r²SCAN run on Cr3Lu2O12 (Fddd, no. 70) finished: volume = 13.3 Å³ per atom
r²SCAN run on TiGa2O5 (P21, no. 4) finished: strongest Raman line = 843 cm-1, strongest Raman line percent of area = 11, strongest Raman line efficiency = 81 ×10⁻⁹ per cm per sr, total Raman efficiency = 760 ×10⁻⁹ per cm per sr, mean electronic permittivity = 4.32
r²SCAN run on Ba3Au2Al2 (Immm) finished: resistivity times mean free path along worst axis = 46.1 ×10⁻¹⁶ Ω m²
rVV10 run on AsOF (P21, no. 4) (remark: doubtful) finished: lattice constant a = 4.000 Å